DFT results

Within r2SCAN meta-GGA, monoclinic SnBeZnGeN4 (space group Pc) is found to have a volume of the conventional unit cell (16 atoms) of 178.9 Å³.

tetragonal Zn2SrGe2 (space group I4/mmm) was studied in DFT (PBEsol), where its volume of the conventional unit cell (10 atoms) equals 198.1 Å³ and its volume per atom equals 19.81 Å³.

Within PET-MAD-S 1.6+D3(BJ) (machine-learned potential), trigonal KGeSb (space group P3m1) is found to have a volume of the conventional unit cell of 92.97 Å³, a number of atoms in the cell of 3 and a volume per atom of 30.99 Å³.

Within r2SCAN meta-GGA, Cs2MgSnTe4 (space group I-42m) is found to have a volume of the conventional unit cell (Z = 2) of 644.6 Å³.

Within r2SCAN meta-GGA, hexagonal CuAgCs2Te2 (space group P-6m2) is found to have a volume of the conventional unit cell of 216.1 Å³ and a number of atoms in the cell of 6.

Within DFT (PBEsol), Heusler MnNi2Sb (space group Fm-3m) is found to have a volume of the conventional unit cell (Z = 4) of 212.7 Å³.

Within r2SCAN meta-GGA, rhombohedral Zr5Hf2N8 (space group R-3m) is found to have a volume of the conventional unit cell (hexagonal axes, Z = 3) of 545.4 Å³.

α-CuNa2P2O7 was studied in r2SCAN+U, where its volume of the conventional unit cell equals 601.9 Å³, its number of atoms in the cell equals 48 and its volume per atom equals 12.54 Å³.